Computed values

1. LaZnAl2Ge (space group Fmm2, orthorhombic): HISS unit cell volume 397.6 Å³, number of atoms in the cell 20
2. Zr3Ta3SiGe2 (space group P-6): r²SCAN volume of the unit cell (Z = 1) 164.7 Å³
3. Sn2NiF6 (space group P-3, trigonal): SevenNet-0 (machine-learned potential) (remark: doubtful: it relaxed to a cell whose proportions differ from the given one's by over 8%) volume of the unit cell (Z = 1) 134.3 Å³
4. Zr2TiAu (space group P4/mmm, tetragonal): HSE06 volume of the conventional unit cell (4 atoms) 80.03 Å³, volume per atom 20.01 Å³